Simulation summary

Formula	Space group	Case	Method	Remark	Result
brannerite-type O6V2Zn	-	Vac_Zn defect	r2SCAN with HSE06 band edges	-	zero phonon line (electron capture at charge +3) 3.02 eV; relaxation energy (electron capture at charge +3) 1.68 eV; mean phonon energy (electron capture at charge +3) 28 meV; lower bound on the Huang Rhys factor (electron capture at charge +3) 60.2; classical barrier to nonradiative capture (electron capture at charge +3) 0.27 eV; emission peak if radiative (electron capture at charge +3) 1.34 eV
L-FMg2N	-	V_F defect	r2SCAN with HSE06 band edges	-	zero phonon line (hole capture at charge 0) 2.29 eV; relaxation energy (hole capture at charge 0) 0.86 eV; mean phonon energy (hole capture at charge 0) 54 meV; lower bound on the Huang Rhys factor (hole capture at charge 0) 16.0; classical barrier to nonradiative capture (hole capture at charge 0) 0.60 eV; emission peak if radiative (hole capture at charge 0) 1.43 eV
anatase O2Ti	#141	Zn_i defect	DD-RSH-CAM	further charges may be stable	zero phonon line (hole capture at charge +1) 3.98 eV; relaxation energy (hole capture at charge +1) 0.94 eV; mean phonon energy (hole capture at charge +1) 94 meV; lower bound on the Huang Rhys factor (hole capture at charge +1) 10.1; emission peak if radiative (hole capture at charge +1) 3.04 eV
BaMo3O10	#14	Ba_i defect	r2SCAN with HSE06 band edges	further charges may be stable	zero phonon line (hole capture at charge +1) 2.75 eV; relaxation energy (hole capture at charge +1) 0.65 eV; mean phonon energy (hole capture at charge +1) 86 meV; classical barrier to nonradiative capture (hole capture at charge +1) 1.69 eV; emission peak if radiative (hole capture at charge +1) 2.10 eV; emission width at 300 K (hole capture at charge +1) 0.58 eV
sinoite (N2OSi2)	-	Al_Si defect	DD-RSH-CAM	further charges may be stable	zero phonon line (electron capture at charge 0) 6.22 eV; relaxation energy (electron capture at charge 0) 1.27 eV; mean phonon energy (electron capture at charge 0) 96 meV; lower bound on the Huang Rhys factor (electron capture at charge 0) 13.2; classical barrier to nonradiative capture (electron capture at charge 0) 4.82 eV; emission peak if radiative (electron capture at charge 0) 4.95 eV
BaO8P2Pd	#12	V_O defect, site multiplicity 4, Wyckoff letter i, coordinates 0.32, 0, 0.88	r2SCAN with HSE06 band edges	further charges may be stable	zero phonon line (electron capture at charge +2) 1.60 eV
BiInTeS2	P21/m	Te vacancy	r2SCAN+rVV10 with HSE06 band edges	further charges may be stable	zero phonon line (electron capture at charge +1) 1.04 eV; relaxation energy (electron capture at charge +1) 0.66 eV; mean phonon energy (electron capture at charge +1) 14 meV; lower bound on the Huang Rhys factor (electron capture at charge +1) 45.7; classical barrier to nonradiative capture (electron capture at charge +1) 0.05 eV
cubic La2O3	-	Zr_La defect, site 8a: 0 0 0	r2SCAN with HSE06 band edges	-	zero phonon line (hole capture at charge 0) 4.37 eV; relaxation energy (hole capture at charge 0) 0.83 eV; mean phonon energy (hole capture at charge 0) 47 meV; lower bound on the Huang Rhys factor (hole capture at charge 0) 17.8; emission peak if radiative (hole capture at charge 0) 3.54 eV
C2CuN3	#63	Zn_Cu defect	r2SCAN+rVV10 with HSE06 band edges	-	zero phonon line (hole capture at charge 0) 2.44 eV; relaxation energy (hole capture at charge 0) 0.82 eV; mean phonon energy (hole capture at charge 0) 48 meV; classical barrier to nonradiative capture (hole capture at charge 0) 0.79 eV; emission peak if radiative (hole capture at charge 0) 1.61 eV; emission width at 300 K (hole capture at charge 0) 0.55 eV
NaO2Pr	#141	Zr_Pr defect	r2SCAN with HSE06 band edges	further charges may be stable	zero phonon line (hole capture at charge 0) 4.32 eV; relaxation energy (hole capture at charge 0) 1.07 eV; mean phonon energy (hole capture at charge 0) 59 meV; lower bound on the Huang Rhys factor (hole capture at charge 0) 17.9; classical barrier to nonradiative capture (hole capture at charge 0) 2.48 eV; emission peak if radiative (hole capture at charge 0) 3.25 eV
O3SrTi	#167	N_O defect	r2SCAN with HSE06 band edges	further charges may be stable; By its imaginary polar vibration the perfect crystal would distort at 0 K, and these numbers are for the undistorted form	zero phonon line (electron capture at charge 0) 2.00 eV
Cu2S4SiZn	#31	N_S defect, site 2a: 0 0.68 0.34	r2SCAN with HSE06 band edges	further charges may be stable	zero phonon line (electron capture at charge 0) 1.97 eV; relaxation energy (electron capture at charge 0) 0.19 eV; mean phonon energy (electron capture at charge 0) 56 meV; lower bound on the Huang Rhys factor (electron capture at charge 0) 3.3; classical barrier to nonradiative capture (electron capture at charge 0) 4.28 eV; emission peak if radiative (electron capture at charge 0) 1.78 eV
AgAs3K2Se6	#14	Ag_As defect, 4e site (0.28, 0.09, 0.66)	r2SCAN+rVV10 with HSE06 band edges	-	zero phonon line (hole capture at charge -2) 1.08 eV; relaxation energy (hole capture at charge -2) 0.20 eV; mean phonon energy (hole capture at charge -2) 16 meV; lower bound on the Huang Rhys factor (hole capture at charge -2) 12.4; classical barrier to nonradiative capture (hole capture at charge -2) 0.98 eV; emission peak if radiative (hole capture at charge -2) 0.88 eV
M'-type O4TaY	-	V_O defect, 4g site at (0.27, 0.44, 0.99)	r2SCAN with HSE06 band edges	-	zero phonon line (hole capture at charge +1) 3.68 eV; relaxation energy (hole capture at charge +1) 1.54 eV; mean phonon energy (hole capture at charge +1) 43 meV; lower bound on the Huang Rhys factor (hole capture at charge +1) 35.8; classical barrier to nonradiative capture (hole capture at charge +1) 0.74 eV; emission peak if radiative (hole capture at charge +1) 2.14 eV
AgGaSiS4	I-4	Ni on Ga's site	r2SCAN with HSE06 band edges	further charges may be stable	zero phonon line (electron capture at charge 0) 2.27 eV; relaxation energy (electron capture at charge 0) 0.29 eV; mean phonon energy (electron capture at charge 0) 42 meV; lower bound on the Huang Rhys factor (electron capture at charge 0) 6.9; classical barrier to nonradiative capture (electron capture at charge 0) 3.37 eV; emission peak if radiative (electron capture at charge 0) 1.98 eV
As2CaO6	#162	F_O defect	r2SCAN with HSE06 band edges	further charges may be stable	zero phonon line (hole capture at charge -1) 4.47 eV; relaxation energy (hole capture at charge -1) 1.48 eV; mean phonon energy (hole capture at charge -1) 61 meV; lower bound on the Huang Rhys factor (hole capture at charge -1) 24.4; classical barrier to nonradiative capture (hole capture at charge -1) 1.51 eV; emission peak if radiative (hole capture at charge -1) 2.99 eV